Simulation summary

ordered LiGaSe1.5Te0.5 (C2, No. 5), -1% biaxial strain in the (010) plane
functional: r2SCAN
distance from lithium to the furthest atom in its first coordination sphere: 2.736 Å
ε_⊥ (normal to the (010) plane): 1.038 %